Computed values

| Formula | Symmetry | Case | Method | Maximum power factor per unit relaxation time (PF/τ) for Seebeck magnitudes ≥ 100 μV/K at 300 K [×10¹⁰ W/(m K² s)] | Maximum power factor per unit relaxation time (PF/τ) for Seebeck magnitudes ≥ 100 μV/K at 600 K [×10¹⁰ W/(m K² s)] |
|---|---|---|---|---|---|
| Cd5SeS4 | R3m | p-type conduction | HSE06 + SOC | 2.5 | 6.0 |